Calculated properties

1. NaLiIn2Se4 in I-4, No. 82: LDA volume of the unit cell 434.3 Å³, number of atoms in the cell 16
2. R8 silicon: r²SCAN unit-cell volume (hexagonal axes, 24 atoms) 437.8 Å³
3. Hf3PtSe8 in C2/m: r²SCAN+D3(BJ) unit cell volume 588.4 Å³, number of atoms in the cell 24
4. vacancy-ordered double perovskite rubidium hexaiodoplatinate: r²SCAN unit cell volume 1472 Å³, number of formula units Z 4, volume per atom 40.90 Å³
5. LaIn2SbTe6 in Pm, No. 6: r²SCAN+rVV10 unit-cell volume 366.8 Å³, number of atoms in the cell 10
6. Cd4TeO7 in F-43m, No. 216: AM05 unit cell volume (48 atoms) 804.8 Å³
7. Cu3TaS2Te2 in Cmm2, No. 35: GGA-PBEsol volume of the conventional unit cell 361.7 Å³, number of formula units Z 2, volume per atom 22.61 Å³
8. Mg2Fe3GeSi2N8 in P-4, No. 81: r²SCAN unit cell volume (16 atoms) 175.2 Å³, volume per atom 10.95 Å³
9. Na2Zn2Se3 in C2/c: HSE unit-cell volume 1326 Å³, number of formula units Z 8
10. Cu2Mn2TeO6 in C2/m, No. 12: GGA-PBEsol (remark: not the ground state) unit cell volume (22 atoms) 301.6 Å³
11. hexagonal lanthanum(III) chloride: GGA-PBE conventional cell volume 219.3 Å³, number of formula units Z 2, volume per atom 27.42 Å³
12. Ca2AsF in Pmmn, No. 59: r²SCAN+D4 volume of the unit cell (8 atoms) 176.8 Å³
13. NbNiRhGa in I-4m2, No. 119: r²SCAN volume of the conventional unit cell (Z = 2) 112.4 Å³
14. BaSrSi4 in F-43m, No. 216: r²SCAN unit-cell volume 591.4 Å³, number of atoms in the cell 24, volume per atom 24.64 Å³
15. NaBe4As3 in P4/mmm: r²SCAN cell volume 131.0 Å³, number of atoms in the cell 8, volume per atom 16.37 Å³
16. Co4Ni3Cu5 in Pmm2, No. 25: EAM (force field) cell volume (12 atoms) 137.2 Å³, volume per atom 11.43 Å³